Calculated properties

According to r²SCAN+rVV10, TaNbNi (Fmmm) has a cell volume per atom of 15.4 Å^3/atom.

According to PBEsol, URhSn5 (P4/mmm) has a cell volume per atom of 22.7 Å^3/atom.

According to r2SCAN, MoRh3Al2 (P4/mmm) has a cell volume per atom of 13.6 Å^3/atom.

At the PET-OMat-S (machine-learned potential) level, Sc6As2PSe3 (C2/m) shows a cell volume per atom of 20.2 Å^3/atom.

At the r²SCAN+rVV10 level, AuGeSb2 (I-42d) shows a cell volume per atom of 28.9 Å^3/atom.

According to PBEsol, Zn2Sn2SbP3 (C2) has a cell volume per atom of 24.2 Å^3/atom.

According to PET-OMat-S (machine-learned potential), Ba2Zn7In (P-4m2) (remark: doubtful: it relaxed to a cell whose proportions differ from the given one's by over 8%) has a cell volume per atom of 23.7 Å^3/atom.

At the r2SCAN level, Sr2Pd2Ga (Immm) shows a cell volume per atom of 24.3 Å^3/atom.

According to PET-OMat-S (machine-learned potential), Ba2RuTaO6 (Fm-3m) has a cell volume per atom of 13.7 Å^3/atom.

According to PBEsol, GaAlP2 (P2_1/m) has a cell volume per atom of 20.6 Å^3/atom.

At the PET-OMat-S (machine-learned potential) level, Hf2Ta2CN2 (Imm2) shows a cell volume per atom of 12.8 Å^3/atom.

According to r2SCAN, Ba2Mg2As2O (I4/mmm) has a cell volume per atom of 23.7 Å^3/atom.